Calculated properties

Compound	Symmetry	Case	Theory	Remark	Lowest optical phonon at the zone centre (negative if imaginary) [cm⁻¹]
GaCo3Mg2	R-3m, rhombohedral	biaxially strained by +2% in the (0001) plane	r²SCAN	-	141.6
NaBa2O3	Immm, orthorhombic	-	r²SCAN	-	56.18
bct silicon	I4/mmm, tetragonal	pressurized to 4 GPa	r²SCAN	-	145.7
Tl2MoO2S2	C2/c	-	HSE12s	-	21.39
WZrS4	Cm, monoclinic	-	GFN1-xTB (tight binding)	doubtful: it relaxed to a cell whose proportions differ from the given one's by over 8%	95.82
La4N2Se3	C2/c, monoclinic	-	HSE	-	68.37
TiZrLa2Ge2	Immm, orthorhombic	-	GGA-PBEsol	-	64.17
Pt2Nb	Immm, orthorhombic	biaxially strained by -1.6% in the (001) plane	HSE	-	114.6